Simulation summary

HISS run on SrMnPb (space group P4/nmm), on the lattice of SrMnGe finished: calculated energy gap = 0.00 eV